crystal	space group	method	remark	result
NiGaAl2	Pnma	DFT (r2SCAN)	-	conventional cell volume (Z = 4) 231.2 Å³
Sc4SeS4	I4/m, No. 87	DFT (r2SCAN)	-	volume of the unit cell (18 atoms) 358.7 Å³; volume per atom 19.93 Å³
KGeB6	Cmce	DFT (r2SCAN)	-	volume of the unit cell (64 atoms) 805.8 Å³
WMo2N3	Cm, No. 8	PET-OMAD-S (machine-learned potential)	-	cell volume (Z = 4) 236.3 Å³; volume per atom 9.846 Å³
Gd4Al4O11	Pm	DFT (r2SCAN)	-	cell volume V 206.0 Å³; number of formula units Z 1
MoCo	Pm-3m	DFT (r2SCAN)	not the ground state; doubtful	volume of the conventional unit cell 27.00 Å³; number of atoms in the cell 2
SnSiO4	F-43m, No. 216	AM05	-	cell volume V 553.0 Å³; number of formula units Z 4; volume per atom 23.04 Å³
SrOsIrSe6	P312, No. 149	DFT (LDA)	-	unit cell volume (9 atoms) 201.4 Å³